Calculated properties

Pd₃CdPbS₂ (R-3m, #166) | r2SCAN | cell volume per atom 19.8 A^3/atom
NaCl-type radium oxide | r²SCAN+rVV10 | cell volume per atom 23.1 A^3/atom